crystal  theory  remark  result
trigonal SrZn2As2 (10-11)/cubic gallium arsenide (110) heterojunction  r²SCAN+rVV10 with HSE06 band edges  -  valence offset (film less substrate) 0.683 eV; conduction offset (film less substrate) 0.465 eV
P213 ZrOS(110) on P21/c LaTaO4(100)  r²SCAN+rVV10 with HSE06 band edges  -  valence offset (film less substrate) 2.05 eV; conduction offset (film less substrate) 0.54 eV
cubic copper(I) chloride (110)/cubic silicon (110) heterojunction  r²SCAN+rVV10  this method missed its lab check  valence offset (film less substrate) 0.31 eV; conduction offset (film less substrate) 0.46 eV
Fd-3m La2Hf2O7(110) on Pn-3m Cu2O(110)  r²SCAN+rVV10 with HSE06 band edges  -  valence offset (film less substrate) -2.38 eV; conduction offset (film less substrate) 1.57 eV
orthorhombic sodium tetrafluoroaluminate (010)/orthorhombic Rb2PtS2 (001) heterojunction, coincidence cell 2  r²SCAN+rVV10 with HSE06 band edges  -  valence offset (film less substrate) -6.27 eV; conduction offset (film less substrate) 0.615 eV
tetragonal Cu2ZnGeTe4 (001)/cubic iridium triarsenide (100) heterojunction  r²SCAN+rVV10 with HSE06 band edges  -  valence offset (film less substrate) -0.61 eV; conduction offset (film less substrate) -0.95 eV
I4/mmm Sr3Ti2O7(001) on Fm-3m CaF2(110), fit 2  r²SCAN+rVV10 with HSE06 band edges  -  valence offset (film less substrate) 3.42 eV; conduction offset (film less substrate) -2.62 eV
F-43m InP(110) on F-43m InAs(110)  HSE  -  valence offset (film less substrate) -0.43 eV
Fd-3m C(111) on R-3m CaCN2(01-12), fit 2  r²SCAN+rVV10 with HSE06 band edges  -  valence offset (film less substrate) -0.148 eV; conduction offset (film less substrate) 0.303 eV
Fd-3m Mg2GeO4(111) on P63/m Ba4Ta2O9(0001)  r²SCAN+rVV10 with HSE06 band edges  -  valence offset (film less substrate) 0.369 eV; conduction offset (film less substrate) 0.0181 eV
monoclinic hafnium triselenide (001)/orthorhombic CsS (011) heterojunction  r²SCAN+rVV10 with HSE06 band edges  -  valence offset (film less substrate) -0.54 eV; conduction offset (film less substrate) -2.42 eV
tetragonal silver gallium telluride (101)/tetragonal zinc tin antimonide (101) heterojunction, coincidence cell 2  r²SCAN+rVV10 with HSE06 band edges  this method missed its lab check  valence offset (film less substrate) -0.50 eV; conduction offset (film less substrate) 0.20 eV
I-42d MgSiAs2(110) on I-42d ZnGeAs2(110), fit 2  HSE  this method missed its lab check  valence offset (film less substrate) -0.61 eV; conduction offset (film less substrate) 0.09 eV
trigonal gallium phosphate (0001)/hexagonal beryllium oxide (11-20) heterojunction  r²SCAN+rVV10 with HSE06 band edges  -  valence offset (film less substrate) -0.53 eV; conduction offset (film less substrate) -3.42 eV
cubic cadmium selenide (110)/cubic cadmium fluoride (110) heterojunction  r²SCAN+rVV10 with HSE06 band edges  -  valence offset (film less substrate) 3.63 eV; conduction offset (film less substrate) -0.20 eV
cubic cesium fluoride (100)/tetragonal lead titanate (210) heterojunction  r²SCAN+rVV10 with HSE06 band edges  -  valence offset (film less substrate) -2.15 eV; conduction offset (film less substrate) 2.34 eV
orthorhombic disilicon dinitride oxide (110)/trigonal SrMg2N2 (10-11) heterojunction  r²SCAN+rVV10 with HSE06 band edges  -  valence offset (film less substrate) -0.835 eV; conduction offset (film less substrate) 2.87 eV
tetragonal lead chlorofluoride (001)/tetragonal tin monoxide (001) heterojunction  r²SCAN+rVV10 with HSE06 band edges  -  valence offset (film less substrate) -3.60 eV; conduction offset (film less substrate) 0.441 eV
Fm-3m MgS(100) on Pa-3 FeS2(100)  r²SCAN+rVV10 with HSE06 band edges  -  valence offset (film less substrate) -0.437 eV; conduction offset (film less substrate) 1.16 eV
R-3c IrF3(10-14) on P4mm BaTiO3(110)  r²SCAN+rVV10 with HSE06 band edges  -  valence offset (film less substrate) 1.36 eV; conduction offset (film less substrate) 1.31 eV
monoclinic gadolinium niobate (010)/rhombohedral Bi2Te2S (0001) heterojunction  r²SCAN+rVV10 with HSE06 band edges  4f levels left out  valence offset (film less substrate) -2.77 eV; conduction offset (film less substrate) 2.18 eV
Fm-3m LiF(100) on F-43m GaP(110), fit 2  r²SCAN+rVV10 with HSE06 band edges  -  valence offset (film less substrate) -5.26 eV; conduction offset (film less substrate) 4.38 eV
orthorhombic calcium orthogermanate (010)/cubic lanthanum aluminate (110) heterojunction  r²SCAN+rVV10 with HSE06 band edges  -  valence offset (film less substrate) -0.858 eV; conduction offset (film less substrate) -0.274 eV
orthorhombic lanthanum gallate (110)/rhombohedral lanthanum aluminate (0001) heterojunction, coincidence cell 3  r²SCAN+rVV10 with HSE06 band edges  -  valence offset (film less substrate) 0.00917 eV; conduction offset (film less substrate) 0.270 eV